CaAl2TaN4 [P-3m1]; r2SCAN+rVV10; lowest principal plasma energy 0.19 eV; solar absorptance αs (flat surface) 60 %; plasmonic quality factor −ε1/ε2 at 1550 nm 5.34; reflectivity at 1550 nm 69 %; visible light transmittance of a film 10 nm thick 88 %; polarization contrast in reflectance at 1550 nm 76 points
ZrSiC2 [R3m, no. 160]; PET-MAD-S 1.6+D3(BJ) (machine-learned potential); elastic modulus C44 26.64 GPa; Poisson's ratio (Voigt–Reuss–Hill average) 0.333; polycrystalline longitudinal sound velocity 7.301 km s⁻¹; polycrystalline transverse sound velocity 3.657 km s⁻¹; elastic Debye temperature θD 515.9 K